First-principles data

1. CoAuTe2 in R-3m, no. 166: r²SCAN net magnetization 0.006 T, degree of spin polarisation at the Fermi energy 36 %
2. RuCuZn6 in Cmmm, no. 65: r²SCAN mean imaginary part of the interband dielectric function from 800 to 2500 nm 38